BeCu2SnSe4 [I-42m], constrained to the BeCu2SnS4 lattice; DFT (r2SCAN); lowest optical phonon frequency at Γ (imaginary shown as negative): 39.10 cm^-1
CdZnSe2 (110) [Pmn21], CdZnSe2-terminated, with CdZnSe2 beneath, from the bulk band edges; r2SCAN+rVV10; surface IP: 5.90 eV
Sr3P4O13 [P-1]; hybrid DFT (HSE06); calculated minimum direct band gap: 7.26 eV
Hg2MgZn3S6 [Cm], +4.5% shear, axes [001] and [010]; DFT (PBEsol); lowest optical phonon frequency at Γ (imaginary shown as negative): 20.33 cm^-1
melt-quenched amorphous Sn0.76In0.24O1.88; r2SCAN+rVV10 (remark: a learned potential made the glass; this method failed its lab check; its conductivities tend to be low); Allen–Feldman thermal conductivity κ_AF at room temperature: 0.843 W/(m K); thermal diffusivity κ/(ρc) at room temperature: 0.339 mm²/s
YN [P63/mmc], +4.5% shear, axes [1-100] and [11-20]; DFT (r2SCAN); mean nearest-neighbor separation: 2.311 Å; smallest first-neighbour distance of nitrogen: 2.311 Å; largest N–ligand distance in the first coordination shell: 2.452 Å
K2ThSeS2 [C2/m], N_Se defect; hybrid DFT (HSE06); (+2/+1) double donor level above the valence band: 0.49 eV; (+2/+1) double donor level below the conduction band: 3.17 eV; (+1/-1) transition level above the valence band: 1.31 eV; (+1/-1) transition level below the conduction band: 2.35 eV
Sc2NiPt [P4/mmm]; DFT (r2SCAN); Sc 3d projected DOS at the Fermi level (states/eV per Sc atom): 0.51; Ni 3d projected DOS at the Fermi level (states/eV per Ni atom): 0.54; Pt 5d projected DOS at the Fermi level (states/eV per Pt atom): 0.21
GaN [P63/mmc]; DFT (r2SCAN); calculated E_gap: 1.85 eV; vs measured: GaN (adamantine): band gap = 3.4 eV (300 K)
Ga4AsPSb2 [I-4]; DFT-LDA; Vickers hardness predicted by an empirical model: 6.309 GPa; polycrystalline longitudinal sound velocity: 4.766 km/s; S-wave velocity of the polycrystalline material: 2.778 km/s; elastic-constant Debye temperature T_D: 317.7 K
RbLiPuTe3 [Cmcm]; r2SCAN+rVV10; Rb 4p PDOS per atom integrated over occupied states: 6.0; occupied Rb 4p band centre relative to the VBM: -10.80 eV; Pu 6d PDOS per atom integrated over occupied states: 2.5; Pu 5f PDOS per atom integrated over occupied states: 5.2; occupied Pu 5f band centre relative to the VBM: -1.36 eV; Te 5s PDOS per atom integrated over occupied states: 1.7
CuAlTe2 (103) grown on AgInS2 (103); r2SCAN+rVV10 with HSE06 band edges (remark: not checked against measurements); VBM of CuAlTe2 relative to AgInS2: 0.85 eV; CBM of CuAlTe2 relative to AgInS2: 1.51 eV
NaDyS2 [R-3m]; DFT (r2SCAN); magnitude of the S quadrupole coupling constant: 0.059 MHz; position of the highest-frequency peak in the sulfur NQR spectrum: 0.029 MHz
Y2Si9B36C (20-1) [Cm], terminated by half a plane of Y, with Si3B3C beneath, from the bulk band edges; hybrid DFT (HSE06); CBM depth below vacuum: 3.41 eV
P-3m1 PtSe2(0001) on R-3m AgInO2(01-12); r2SCAN+rVV10; shortest film–substrate distance: 2.87 Å; interface dipole potential: -0.136 eV
Ba2SrRe2N6 [C2/m]; hybrid DFT (HSE06); calculated minimum direct band gap: 3.08 eV; calculated band gap with SOC: 2.80 eV; calculated SOC-corrected minimum direct gap: 3.04 eV